Simulation summary

According to DFT (r2SCAN), tetragonal RhMn2Ti3 [P4/mmm, No. 123] has a formation energy relative to the convex hull of 11 meV/atom, a cohesive energy of 4.74 eV/atom, a N(EF) of 0.45 per eV per atom, a γ_bare of 6.42 mJ/(mol K²) and a calculated density of 7.22 g/cm³. At the DFT (r2SCAN) level, tetragonal AlCo2Zr2 [P4/mbm, No. 127] shows a formation energy relative to the convex hull of 81 meV/atom, a cohesive energy of 5.25 eV/atom, a N(EF) of 0.79 per eV per atom, a γ_bare of 9.30 mJ/(mol K²) and a calculated density of 6.62 g/cm³. At the DFT (r2SCAN) level, hexagonal Ga3AuCa3Ge2 [P-62m, No. 189] shows a formation energy relative to the convex hull of 12 meV/atom, a cohesive energy of 3.54 eV/atom, a N(EF) of 0.17 per eV per atom, a γ_bare of 3.60 mJ/(mol K²), a calculated density of 5.98 g/cm³ and a formation energy with SOC of -0.667 eV/atom. According to DFT (r2SCAN), cubic AlMo6Ge [Pm-3, No. 200] has an average linear thermal expansion coefficient at 300 K of 6.006 ppm/K, a Gruneisen gamma at 300 K of 1.752, a Cp (300 K) of 185.84 J/(mol K) and a standard entropy at 298.15 K of 214.56 J/(mol K). At the DFT (r2SCAN) level, orthorhombic GaCo2Y2 [Cmmm, No. 65] shows a formation energy relative to the convex hull of 76 meV/atom, a cohesive energy of 4.42 eV/atom, a N(EF) of 0.42 per eV per atom, a γ_bare of 4.90 mJ/(mol K²) and a calculated density of 6.20 g/cm³. At the r2SCAN+rVV10 level, Eu2BiH [P4/nmm] shows a formation energy relative to the convex hull of 0.0 meV/atom, a cohesive energy of 3.42 eV/atom, a N(EF) of 0.35 per eV per atom, a γ_bare of 3.28 mJ/(mol K²), a calculated density of 8.39 g/cm³ and a formation energy with SOC of -0.991 eV/atom. According to PBEsol+DMFT, monoclinic Mn4CoFe [P2_1/m, No. 11] has a Sommerfeld constant of 46.062 mJ/(mol K²). According to PBEsol+DMFT, cubic AgNiMg2 [Fm-3m, No. 225] has a Sommerfeld constant of 4.560 mJ/(mol K²). According to DFT (r2SCAN), tetragonal Ir12Rh3Cr [P4/mmm, No. 123] has a formation energy relative to the convex hull of 16 meV/atom, a cohesive energy of 6.65 eV/atom, a N(EF) of 0.87 per eV per atom, a γ_bare of 33.0 mJ/(mol K²), a calculated density of 19.77 g/cm³ and a formation energy with SOC of -0.075 eV/atom. At the DFT (r2SCAN) level, monoclinic ZnAu6Sr2Ge [C2/m, No. 12] shows a formation energy relative to the convex hull of 96 meV/atom, a cohesive energy of 3.43 eV/atom, a N(EF) of 0.31 per eV per atom, a γ_bare of 7.2 mJ/(mol K²), a calculated density of 10.76 g/cm³ and a formation energy with SOC of -0.486 eV/atom. At the DFT (r2SCAN) level, cubic Ca6Ge2ON [Fm-3m, No. 225] shows a formation energy relative to the convex hull of 0.0 meV/atom, a cohesive energy of 4.11 eV/atom, a N(EF) of 0.48 per eV per atom, a γ_bare of 11.4 mJ/(mol K²) and a calculated density of 3.23 g/cm³. According to DFT (r2SCAN), monoclinic AgMg3C4O12 [C2, No. 5] has a vib. entropy (50 K) of 16 J/(mol K), a vib. entropy (100 K) of 70 J/(mol K), a vib. entropy (200 K) of 196 J/(mol K), a vib. entropy (298 K) of 306 J/(mol K), a vib. entropy (600 K) of 560 J/(mol K) and a vib. entropy (1000 K) of 782 J/(mol K). At the PBEsol+DMFT level, monoclinic Al5PtCo2Ir2 [C2/m, No. 12] shows a Sommerfeld constant of 9.22 mJ/(mol K²). According to r2SCAN+rVV10, monoclinic Ga2PtBa8 [C2/m, No. 12] has a formation energy relative to the convex hull of 42 meV/atom, a cohesive energy of 3.07 eV/atom, a N(EF) of 0.63 per eV per atom, a γ_bare of 16.4 mJ/(mol K²), a calculated density of 4.47 g/cm³ and a formation energy with SOC of -0.329 eV/atom. According to DFT (r2SCAN), orthorhombic silicon(IV) sulfide (SiS2) [Pna2_1, No. 33] has a heat capacity at 50 K and constant volume of 12.6 J/(mol K), a heat capacity at 100 K and constant volume of 29.4 J/(mol K), a heat capacity at 200 K and constant volume of 50.4 J/(mol K), a heat capacity at 298 K and constant volume of 60.9 J/(mol K), a heat capacity at 600 K and constant volume of 70.8 J/(mol K) and a heat capacity at 1000 K and constant volume of 73.2 J/(mol K). In experiments on SiS2 (Ibam), the heat capacity is 18.52 cal/(mol K) (298 K). At the r2SCAN, quasi-harmonic to first order, at constant pressure, with the electrons' part, if any level, hexagonal PbInNb12Si4C6 [P-6, No. 174] shows a Cp(300 K) from r2SCAN of 506 J/(mol K). At the PBEsol+DMFT level, cubic BiPd4In4Sb3 [P-43m, No. 215] shows a Sommerfeld constant of 7.33 mJ/(mol K²). According to r2SCAN+rVV10, harmonic, at constant volume, tetragonal Bi2RhCa [P4/nmm, No. 129] has a Cv (r2SCAN, harmonic, T = 298 K) of 97.2 J/(mol K). At the DFT (r2SCAN) level, monoclinic Ti3Ca2O8 [C2/m, No. 12] shows a vib. entropy (50 K) of 12 J/(mol K), a vib. entropy (100 K) of 48 J/(mol K), a vib. entropy (200 K) of 143 J/(mol K), a vib. entropy (298 K) of 230 J/(mol K), a vib. entropy (600 K) of 422 J/(mol K) and a vib. entropy (1000 K) of 581 J/(mol K). At the PBEsol+DMFT level, tetragonal CoMn4Ta5 [P4/mmm, No. 123] (under 16 GPa pressure) shows a Sommerfeld constant of 28.27 mJ/(mol K²). At the r2SCAN+rVV10 level, rhombohedral graphite (C) [R-3m] shows a density ρ at T = 300 K of 2.25 g/cm³, a static bulk modulus B0 of 38 GPa, a B(0 K) of 36 GPa, a B(300 K) of 34 GPa, a constant-pressure heat capacity at 300 K of 8.5 J/(mol K) and a mass-specific heat capacity at 300 K of 0.708 J g⁻¹ K⁻¹. In experiments on C (diamond), the bulk modulus is 443 GPa (isothermal). In experiments on C (phase not stated), the density is 3.51 g/cm³ and the heat capacity is 8.53 J/(mol K). According to DFT (r2SCAN), Ag4Au4In [I4/mmm] has a formation energy relative to the convex hull of 28 meV/atom, a cohesive energy of 3.15 eV/atom, a N(EF) of 0.25 per eV per atom, a γ_bare of 5.40 mJ/(mol K²), a calculated density of 13.82 g/cm³ and a formation energy with SOC of -0.090 eV/atom. According to DFT (r2SCAN), monoclinic Al3Ti4Sc2C3 [C2/c, No. 15] has a formation energy relative to the convex hull of 17 meV/atom, a cohesive energy of 5.80 eV/atom, a N(EF) of 0.38 per eV per atom, a γ_bare of 10.6 mJ/(mol K²) and a calculated density of 3.74 g/cm³. According to DFT (r2SCAN), Ca3Cu8Ag [R3m] has a formation energy relative to the convex hull of 70 meV/atom, a cohesive energy of 3.43 eV/atom, a N(EF) of 0.52 per eV per atom, a γ_bare of 14.8 mJ/(mol K²) and a calculated density of 6.37 g/cm³.